Compound & Symmetry & System & Functional & Remark & Result \\
\hline
chlorine azide & Cmc2$_1$ & - & HSE06+D3(BJ) & - & theoretical smallest direct gap 3.883 eV \\
La$_3$Sb$_3$N & C2/m & - & r2SCAN+rVV10 & - & field gradient Vzz (N) 0.80 ×10²¹ V/m²; field gradient's asymmetry (N) 0.74; quadrupole coupling size (N) 0.396 MHz; highest NQR line (N) 0.370 MHz \\
amorphous Zr73Ta20Fe7 & - & - & r2SCAN & a learned potential made the glass; some cells are partly ordered; this method failed its lab check & vibrational thermal conductivity at 300 K 0.53 W/(m K) \\
CsCl-type MgRh & Pm-3m & - & r2SCAN & - & states at the Fermi level 0.45 per eV per atom \\
Na$_4$SnSe$_4$ & P-42$_1$c & - & HSE06 & - & theoretical smallest direct gap 2.497 eV \\
film of CdSnP$_2$ (110) (I-42d) on AlGaAs$_2$ (100) (P-4m2) [zincblende (110)] & - & - & HSE06 & not checked against measurements & valence offset (film less substrate) -0.09 eV; conduction offset (film less substrate) -0.65 eV \\
(11-20) Nb$_2$CN surface & P6$_3$/mmc & film thickness 4.7 Å & PBEsol & - & work function 3.90 eV \\
As2Te & P-3m1 & - & r2SCAN+rVV10 & - & states at the Fermi level per eV per atom of its element (As 4s) 0.008; states at the Fermi level per eV per atom of its element (As 4p) 0.052; states at the Fermi level per eV per atom of its element (Te 5s) 0.008; states at the Fermi level per eV per atom of its element (Te 5p) 0.031 \\
ZrTiN & Pmmn & - & HSE06 & - & theoretical band gap 0.00 eV \\
Ba$_4$BiI$_5$ & Immm & - & HSE12s & - & theoretical band gap 1.78 eV \\
ErYCBr$_2$ & P3m1 & - & r2SCAN+rVV10 & - & nearest neighbours (Er–C) 2.51 Å; nearest neighbours (Y–C) 2.53 Å; nearest neighbours (Er–Br) 2.86 Å; nearest neighbours (Y–Br) 2.89 Å \\
SrMg2Pt & Cmcm & (001) surface, 8.1 Å film & r2SCAN+SOC & doubtful: it includes the strain energy of another functional's geometry & surface energy 0.76 J/m2 \\
CsSiF$_5$ & Imm2 & - & r2SCAN & - & nearest neighbours (Si–F) 1.62 Å; nearest neighbours (Cs–F) 2.94 Å \\
CdGa2SiO6 & C2/c & - & r2SCAN shifted to the HSE06 gap & - & onset of direct absorption at 1 per μm 4.18 eV; theoretical onset above band gap 0.17 eV; onset of direct absorption at 10 per μm 5.66 eV; direct absorption at 589 nm 0.00 per μm; efficiency of an ideal solar cell 0.5 μm thick by direct absorption 0.0 % \\
(110) Rb$_2$ZnGeTe$_4$ surface & I-42m & - & r2SCAN & - & surface ionization energy 3.14 eV \\
LaMg4Cu2 & Cmmm & - & r2SCAN & - & states at the Fermi level 0.58 per eV per atom \\
Ba$_6$BiS$_2$I$_3$ & C2/m & - & r2SCAN+rVV10 & - & mean Bader charge (Ba) 1.29 e; mean Bader charge (Bi) -1.86 e; mean Bader charge (S) -1.56 e; mean Bader charge (I) -0.91 e \\
RbLuZnTe$_2$S & Cmcm & - & r2SCAN+rVV10 & - & band centre from the valence band top (filled shells, S 3p) -3.16 eV \\
Ti on a BAs (001) substrate & - & - & r2SCAN with HSE06 band edges & this method failed a lab check: a barrier's change between two contacts on one III–V crystal; this method failed a lab check: a barrier's change between two nitrides or other such compounds on Si or Ge & electron barrier 1.15 eV; hole barrier 0.61 eV \\
Rb$_2$PaWO$_6$ & Fm-3m & - & r2SCAN & - & interband ε2 (0.5 eV) 4.9; interband ε2 (0.75 eV) 1.3; interband ε2 (1 eV) 1.5; interband ε2 (1.25 eV) 6.5; interband ε2 (1.5 eV) 3.7; interband ε2 (2 eV) 0.89 \\
rock-salt vanadium(III) nitride & - & - & r2SCAN & - & spin moment of V 1.06 μB \\
BaSr$_2$(PO$_4$)$_2$ & R-3m & - & r2SCAN & - & volume 13.3 Å³/atom \\
V$_3$WMn$_2$ & P4/mmm & - & r2SCAN & - & resistivity times mean free path along worst axis 108 ×10⁻¹⁶ Ω m² \\
Na$_2$Zn$_3$(SeO$_3$)$_4$ & C2/c & - & r2SCAN & - & electron density of states mass 5.3 m_e; effective density of conduction states at 300 K 3e+20 per cm³; distance to the next conduction band 0.00 eV; hole mass 3.9 m_e; hole density of states mass 4.6 m_e; effective density of valence states at 300 K 2.5e+20 per cm³ \\
Ti$_4$InGeC$_2$ & P-6m2 & - & r2SCAN & - & interband ε2 (3 eV) 13; interband ε2 (5 eV) 11 \\
Pt3AgAu & Cm & Cm order & N12 & - & density of states within about 0.4 eV of the Fermi level 0.903 states/eV per atom \\
(111) Mg$_5$In$_3$ surface & Fmmm & - & r2SCAN+rVV10 & - & work function 3.93 eV \\
zinc monoselenide & - & Ni$_{\mathrm{Zn}}$ center & r2SCAN with HSE06 band edges & further charges may be stable & zero phonon line (hole capture at charge -1) 1.83 eV; relaxation energy (hole capture at charge -1) 0.20 eV; mean phonon energy (hole capture at charge -1) 21 meV; lower bound on the Huang Rhys factor (hole capture at charge -1) 9.2; classical barrier to nonradiative capture (hole capture at charge -1) 3.37 eV; emission peak if radiative (hole capture at charge -1) 1.63 eV \\
La$_2$NiTiO$_6$ & R-3 & - & CHGNet 0.3.0 (machine-learned potential) & not the ground state & volume 12.3 Å³/atom \\
Ba$_3$SnP$_3$ & P2$_1$/c & single Ba ↔ Sn site swap, charge: 0 & r2SCAN+rVV10 & ends as another defect, in which an exchanged atom lies far from the site that it was given & energy to exchange two nearby atoms 2.65 eV \\
CsBiHgBr$_6$ & P312 & - & r2SCAN + spin-orbit coupling & - & valence spin splitting 89 meV; conduction spin splitting 330 meV \\
Hf3VC4 & C2/m & - & r2SCAN & - & shear modulus 196 GPa; Young's modulus 468 GPa \\